Calculated properties

Pd$_{6}$ZrY (P4/mmm) by r²SCAN => absorptive part of the interband relative permittivity at 0.5 eV 2.2, absorptive part of the interband relative permittivity at 0.75 eV 1.5, absorptive part of the interband relative permittivity at 1 eV 6.7, absorptive part of the interband relative permittivity at 1.25 eV 2.7, absorptive part of the interband relative permittivity at 1.5 eV 8.4, absorptive part of the interband relative permittivity at 2 eV 33